La2Pd9Au [P4/mmm]; r²SCAN; density of states at the Fermi level with spin-orbit coupling 0.59 per eV per atom
Fe2Pt3Cu2 [Cmmm]; r²SCAN; density of states at the Fermi level with spin-orbit coupling 0.57 per eV per atom; cohesive energy per atom with spin-orbit coupling (SOC) 4.82 eV/atom
ScHfCo2 [P4/mmm]; r²SCAN; density of states at the Fermi level with spin-orbit coupling 0.37 per eV per atom; cohesive energy per atom with spin-orbit coupling (SOC) 5.21 eV/atom
Sr2AlSn3 [Cm]; r²SCAN; density of states at the Fermi level with spin-orbit coupling 0.44 per eV per atom
UAl2Si [P4/mmm]; r²SCAN; density of states at the Fermi level with spin-orbit coupling 0.51 per eV per atom
CsK2CeI8 [P2/m]; r2SCAN+rVV10; density of states at the Fermi level with spin-orbit coupling 0.31 per eV per atom
Ag2AuI4 [P-42m]; r2SCAN+rVV10; density of states at the Fermi level with spin-orbit coupling 0.77 per eV per atom
HfNbCr4 [F-43m]; r²SCAN; density of states at the Fermi level with spin-orbit coupling 0.54 per eV per atom; cohesive energy per atom with spin-orbit coupling (SOC) 4.29 eV/atom
Hf2BCl2 [R-3m]; r2SCAN+rVV10; density of states at the Fermi level with spin-orbit coupling 0.20 per eV per atom; cohesive energy per atom with spin-orbit coupling (SOC) 5.92 eV/atom
Zr4PtZn [I422]; r²SCAN; density of states at the Fermi level with spin-orbit coupling 0.97 per eV per atom; cohesive energy per atom with spin-orbit coupling (SOC) 5.33 eV/atom
ordered Pt2Sn0.5Si0.5 [R-3m]; r²SCAN; density of states at the Fermi level with spin-orbit coupling 0.19 per eV per atom
MgTiPtCu [F-43m]; r²SCAN; density of states at the Fermi level with spin-orbit coupling 0.71 per eV per atom; cohesive energy per atom with spin-orbit coupling (SOC) 4.41 eV/atom
Hf4PtCu [Cmmm]; r²SCAN; density of states at the Fermi level with spin-orbit coupling 0.60 per eV per atom; cohesive energy per atom with spin-orbit coupling (SOC) 6.00 eV/atom
LaIrSnH2 [P63/mmc]; r²SCAN; density of states at the Fermi level with spin-orbit coupling 0.61 per eV per atom
Cs2UNpS4 [P2/m]; r2SCAN+rVV10; density of states at the Fermi level with spin-orbit coupling 0.19 per eV per atom
AgAuZnAl [F-43m]; r²SCAN; density of states at the Fermi level with spin-orbit coupling 0.18 per eV per atom